Calculated properties

Calculations on VCo3Ni (Cm) with r²SCAN yield a unit cell volume of 110.9 Å³ and a number of atoms in the cell of 10.

Calculations on K2PuO3 (C2/m) with r²SCAN yield a unit cell volume of 413.8 Å³ and a number of atoms in the cell of 24.